Computed values

formula & space group & theory & remark & result \\
\hline
trigonal PdNi2 & P-3m1 & revPBE & - & volume of the unit cell (Z = 1) 38.59 Å³ \\
monoclinic Ni2I3Cl & C2/m & r²SCAN+U+rVV10 & - & volume of the unit cell 683.0 Å³; number of formula units Z 4 \\
hexagonal CsMnBr3 & P63/mmc & r²SCAN+U+rVV10 & - & volume of the unit cell 321.1 Å³; number of atoms in the cell 10 \\
tetragonal KGaSnS4 & I-4 & r²SCAN+D3(BJ) & - & volume of the unit cell 385.4 Å³; number of formula units Z 2; volume per atom 27.53 Å³ \\
hexagonal Na2EuPt3P3 & P-62m & r²SCAN+rVV10 & - & volume of the unit cell 178.5 Å³; number of atoms in the cell 9; volume per atom 19.83 Å³ \\
tetragonal TaSbO5 & I4mm & DFT (PBE) & - & volume of the unit cell (14 atoms) 266.2 Å³ \\
Sn2SiGeO8 & Cmmm & MACE-MPA-0 (machine-learned potential) & - & volume of the unit cell 255.5 Å³; number of formula units Z 2 \\
tetragonal CaAg2SiS4 & I-42m & PET-OMAD-S (machine-learned potential) & - & volume of the unit cell 353.2 Å³; number of formula units Z 2 \\
orthorhombic Mn2OsSi & Pmmm & r2SCAN meta-GGA & doubtful & volume of the unit cell 49.41 Å³; number of formula units Z 1 \\
orthorhombic FeCoAl2 & Pmma & r2SCAN meta-GGA & - & volume of the unit cell 94.40 Å³; number of atoms in the cell 8; volume per atom 11.80 Å³ \\
monoclinic Si3C5 & Cm & rev-vdW-DF2 & - & volume of the unit cell 185.2 Å³; number of formula units Z 2; volume per atom 11.58 Å³ \\
monoclinic ordered W0.5Mo0.5Se2 & Cm & PBE+D3(BJ) & - & volume of the unit cell (12 atoms) 236.8 Å³; volume per atom 19.73 Å³ \\
hexagonal Rb2AuCuTe2 & P-6m2 & r2SCAN meta-GGA & - & volume of the unit cell 196.4 Å³; number of formula units Z 1 \\
orthorhombic TiOI & Pmmn & r²SCAN+rVV10 & - & volume of the unit cell 128.2 Å³; number of formula units Z 2 \\
orthorhombic Li4Mn2P3 & C222 & r2SCAN meta-GGA & - & volume of the unit cell (Z = 4) 583.6 Å³ \\
Cs2Ge4O9 & P63/m & r²SCANh & - & volume of the unit cell 445.8 Å³; number of atoms in the cell 30 \\